1. K2TlGaSe6 [Cm]: DFT-PBEsol (remark: doubtful: the cell and its end members may not have kept one structure) mixing enthalpy with respect to Cmc21 KTlSe3 and Cmc21 KGaSe3 63.80 meV atom⁻¹